Formula, Space group, System, Theory, Remark, Result
In₄GeSb₂Te, "I4̄2m, #121", "V(Ge)× center, Ge-rich", r2SCAN+rVV10, -, formation energy E_f 1.92 eV
trigonal selenium, "P3₁21, #152", -, r²SCAN, signs depend on the cell's orientation, second-order nonlinear coefficient d11 187 pm/V
Ca₃PdCu, "P2₁/m, #11", -, r²SCAN, -, C11 55.8 GPa; C12 31.3 GPa; C13 24.8 GPa; C22 62.2 GPa; C23 36.9 GPa; C33 46.0 GPa
NaInZrF₆, "P312, #149", -, HISS, -, frequency of the lowest Γ-point optical mode (negative values denote imaginary frequencies) 43.53 cm-1
Hf2Ni2Si3, P21/m, "Ge substituting for Si (3-fold site), 1 in 12", BEEF-vdW, -, mean density of states in a window of roughly ±0.4 eV centred on EF 0.414 states/eV per atom
P6̄m2 niobium nitride (101̄0)/Fm3̄m gold(100) interface, -, -, r2SCAN+rVV10, -, work of separation 1.75 J/m²; minimum atom–atom distance between film and substrate 2.23 Å; work function of the film minus that of the substrate 0.531 eV
Rb3LiPtO4, C2/c, -, r²SCAN, -, ΔHf -1.36 eV/atom
C₈H₁₂FeN₂O₄S, "Pmc2₁, #26", -, r2SCAN+rVV10, -, calculated VBM–CBM gap 1.32 eV
TlTaF₆, "R3̄m, #166", -, OFR2, -, calculated VBM–CBM gap 5.97 eV
KP₄N₇, "Pnma, #62", -, r²SCAN, -, inverse volume compressibility 127 GPa
Cu2NiMn3(PO4)6, P1, -, r2SCAN+U, -, ΔE to next VB (same spin) 0.16 eV
(NH₄)₂ZnF₄, "P2₁/c, #14", -, r2SCAN+rVV10, -, calculated VBM–CBM gap 4.91 eV
rock-salt yttrium mononitride, -, +3% uniaxial strain along [001], optB88-vdW, -, frequency of the lowest Γ-point optical mode (negative values denote imaginary frequencies) -63.14 cm-1
disilicon tritelluride, "P3̄1m, #162", -, HSE06, -, mean density of states in a window of roughly ±0.2 eV centred on EF 0.317 states/eV per atom
Sr₂ZnO₂Br₂, "C2/m, #12", -1% biaxial strain in the (100) plane, r²SCAN, -, average volume per atom 21.7 Å³/atom
ScMg₂Ag₃, "P4/mmm, #123", -, r²SCAN, -, EFG tensor eigenvalue Vzz for Sc -0.36 ×10²¹ V/m²; EFG asymmetry parameter η at the Sc site 0.00; modulus of the scandium nuclear quadrupole coupling e²Qq/h 1.92 MHz; max. NQR freq. (Sc) 0.412 MHz; EFG tensor eigenvalue Vzz for Mg -0.06 ×10²¹ V/m²; EFG asymmetry parameter η at the Mg site 0.00